DFT results

Task: estimate the HSE06+SOC result for CB electrons in cobalt diantimonide [Pnnm].
Answer: thermopower S with 1e+18 carriers/cm³ at 900 K -1 μV/K, thermopower S with 1e+19 carriers/cm³ at 900 K -1 μV/K, thermopower S with 1e+20 carriers/cm³ at 900 K -2 μV/K and thermopower S with 1e+21 carriers/cm³ at 900 K -5 μV/K